First-principles data

R$\bar{3}$m SrSn$_{2}$As$_{2}$(0001)/Fd$\bar{3}$m NdPt$_{2}$(111) was studied in r²SCAN+rVV10, where its interface separation energy equals 1.56 J m⁻², its shortest nearest-neighbour distance across the interface equals 2.51 Å and its junction contact potential equals -0.31 eV.
P4/nmm SnO(001)/I$\bar{4}$3d Bi$_{4}$Ge$_{3}$O$_{12}$(100) was studied in r²SCAN+rVV10, where its interface separation energy equals 0.52 J m⁻², its shortest nearest-neighbour distance across the interface equals 2.04 Å and its interface dipole barrier equals -0.98 eV.